monoclinic hafnium pentatelluride (HfTe$_{5}$) in Cm, no. 8 was studied in r2SCAN+rVV10 and r2SCAN, where its largest shear thickness coupling k2 equals 11.6 %, its largest clamped film e31f equals 1.96 C/m² and its largest harvesting figure equals 3.9 GPa. Within DFT (r2SCAN), Lu3TaO7 in C2221 is found to have a largest shear thickness coupling k2 of 0.3 %, a largest clamped film e31f of 0.37 C/m² and a largest harvesting figure of 0.7 GPa.